crystal	symmetry	system	theory	remark	result	expt.
31.2In$_2$O$_3$–25Ga$_2$O$_3$–43.8SnO$_2$ glass (mol%)	-	-	r²SCAN+rVV10	a learned potential made the glass	density 6.296 g/cm³; Young's modulus 108.547 GPa; mean coordination of the cations 5.372; mean bond length 2.053 Å; formation energy -1.839 eV/atom	-
ScTi$_3$O$_6$	C2/m	-	r²SCAN+U	-	density 4.08 g/cm³; energy above competing phases 27 meV/atom	-
Zr$_{74}$Mo$_{26}$ glass	-	-	DFT (r2SCAN)	a learned potential made the glass	density 7.235 g/cm³; mean coordination 12.563; mean bond length 3.129 Å; formation energy 0.134 eV/atom	-
dicobalt nitride	Pbcn	-	DFT (r2SCAN)	-	density 8.200 g/cm³; mean distance to the nearest neighbour 1.855 Å; lattice constant a 4.214 Å; lattice constant b 5.328 Å; lattice constant c 4.758 Å; shortest distance from Co to another atom 1.855 Å	Co2N (Pnnm): density 7.66 g/cm³ (X-ray density)
In$_5$P$_2$As$_2$Sb	I-4m2	-	DFT (r2SCAN)	-	density 5.270 g/cm³; mean distance to the nearest neighbour 2.631 Å; lattice constant a 4.331 Å; lattice constant c 30.50 Å; mean distance from the In site to its 4 nearest neighbours 2.650 Å	-
Ni$_{68}$W$_{21}$Ti$_{11}$ glass	-	-	DFT (r2SCAN)	a learned potential made the glass	density 11.349 g/cm³; formation energy -0.014 eV/atom	-
ScInGaO$_2$	R-3m	-	DFT (r2SCAN)	-	density 5.36 g/cm³; energy above competing phases 152 meV/atom; cohesive energy 5.12 eV/atom; states at Fermi level 0.16 per eV per atom	-
Au5Cd8	I-42m	no spin	DFT (r2SCAN)	-	density 12.26 g/cm³; cohesive energy 2.11 eV/atom; states at Fermi level 0.172 per eV per atom	-